Computed values

r2SCAN+SOC run on bct In finished: unit cell volume = 52.43 Å³, number of atoms in the cell = 2
BEEF-vdW run on HfCoNiGa (Imm2, No. 44) finished: cell volume V = 111.5 Å³, number of atoms in the cell = 8
r2SCANh run on Y₇IrV₈O₃₂ (I4̄, No. 82) finished: cell volume (Z = 2) = 1113 Å³, volume per atom = 11.59 Å³
r2SCAN+D3(BJ)-ATM run on ZnCd₂S₃ (P3̄m1, No. 164) finished: volume of the unit cell (6 atoms) = 111.9 Å³
HSE run on Rb₄BeP₂ (R3̄m, No. 166) finished: cell volume (hexagonal axes) = 763.2 Å³, number of atoms in the cell = 21, volume per atom = 36.34 Å³
r²SCAN run on Mg₃NF₃ (Pm3̄m, No. 221) finished: volume of the conventional unit cell = 74.41 Å³, number of formula units Z = 1
SOGGA run on Cs₃NaS (Pm3̄m, No. 221) finished: unit-cell volume = 305.0 Å³, number of formula units Z = 1
r2SCAN+U run on Ba₃Mn₂PuO₉ (P3̄m1, No. 164) finished: volume of the unit cell = 203.6 Å³, number of atoms in the cell = 15, volume per atom = 13.57 Å³